Calculated properties

| compound | space group | case | method | remark | result | experiment |
|---|---|---|---|---|---|---|
| Cu2AgZn | Cmcm | - | r²SCAN | - | volume-normalized absorption cross section of a small nanosphere in water (400–700 nm) 26 μm²/μm³; volume-normalized absorption cross section of a small nanosphere in water (700–1350 nm) 1.4 μm²/μm³ | - |
| Ba2Zn3Ga | Cm | - | r²SCAN | - | density of states at the Fermi level 0.45 per eV per atom | - |
| NaSrBiBr6 | P-31c | - | r²SCAN+rVV10 | - | cell volume per atom 34.1 A^3/atom | - |
| diamond (C) | - | - | LDA | - | mean clamped-ion dielectric constant 5.793; n_avg (long-wavelength limit, mean over directions) 2.407; birefringence Δn (n_e − n_o) 0.000 | electronic permittivity 5.7 (diamond), refractive index 2.4172 (diamond, yellow light); C (graphite, P63/mmc): size of the birefringence 0.5 (single crystal) |
| HfSi2O6 | C2/c | temperature: 600 K | r²SCAN | - | 3rd-order/2nd-order force ratio in percent for thermal displacements with classical statistics 17; Γ_4ph as a percentage of Γ_total for heat-carrying phonons 20; coherence contribution to lattice thermal conductivity in percent 10 | - |
| Sc3Hf3FeBi2 | P-62m | - | r²SCAN | - | zz component of the Sc electric-field-gradient tensor in its principal axis system -3.24 ×10²¹ V/m²; EFG asymmetry parameter η at the Sc site 0.64; absolute value of eQV_zz/h at the scandium nucleus 17.3 MHz; max. NQR freq. (Sc) 3.54 MHz; zz component of the Hf electric-field-gradient tensor in its principal axis system 7.23 ×10²¹ V/m²; EFG asymmetry parameter η at the Hf site 0.03 | - |
| V4MnFe | C2/m | - | r²SCAN | - | elastic stiffness constant C46 -4.4 GPa | - |
| Sc3S2 | R-3m | -1.2% strain applied along the [0001] axis | SevenNet-l3i5 (machine-learned potential) | - | strain energy per atom 0.786 meV/atom; uniaxial stress σ (positive in tension) -1.076 GPa | - |
| Rb2Tl3OsO6 | C2/m | - | r²SCAN | - | first-neighbor distance r(Os–O) 1.87 Å; first-neighbor distance r(Tl–O) 2.45 Å; first-neighbor distance r(Rb–O) 2.77 Å | - |
| Rb2NiH4 | I4/mmm | - | r²SCAN | - | single-crystal elastic constant C33 31.13 GPa; single-crystal elastic constant C44 7.28 GPa; isotropic Poisson ratio (VRH) 0.298; polycrystalline longitudinal sound velocity 3.000 km/s; shear sound speed (polycrystalline) 1.609 km/s; θ_D from elastic constants 197.7 K | - |
| Ho2RhGe2 | C2/m | - | r²SCAN | - | occupation n_5d per Ho atom 2.1; Ho 5d-band center vs. E_F (occupied states) -2.55 eV; occupation n_4d per Rh atom 8.4; Rh 4d-band center vs. E_F (occupied states) -2.66 eV; occupation n_4s per Ge atom 1.3; Ge 4s-band center vs. E_F (occupied states) -8.99 eV | - |
| sodium(100) (Im-3m)/MgAg(100) (Pm-3m) interface | - | - | r²SCAN+rVV10 | - | work of separation W_sep 1.19 J/m^2; shortest interatomic distance across the interface 3.01 Å; contact potential difference Φ(film) − Φ(substrate) -1.58 eV | - |
| La2IrAu | R-3m | Mössbauer signal from 193Ir nuclei | r²SCAN | - | δ(Ir) relative to metallic Ir 3.64 mm/s | - |
| K2MgH4 | I4/mmm | Cu on Mg's site | HSE | further charges may be stable | trap level E_t − E_v (3+/2+) 0.63 eV; trap depth E_c − E_t (3+/2+) 3.88 eV; trap level E_t − E_v (2+/+) 0.79 eV; trap depth E_c − E_t (2+/+) 3.72 eV; trap level E_t − E_v (+/0) 2.44 eV; donor ionization energy (+/0) 2.07 eV | - |
| Tl3Sc3HfTe8 | R-3m | - | r²SCAN+rVV10 | - | ΔE_f -1.05 eV per atom | - |
| P42/nmc HfO2(100) on P63mc ZnO(11-20), fit 2 | - | - | r²SCAN+rVV10 with HSE06 band edges | - | valence-band edge of the film above that of the substrate -0.423 eV; conduction-band edge of the film above that of the substrate 3.36 eV | the interface of ZnO with HfO2: conduction band offset 2.29 eV (HfO2's edge is the higher) |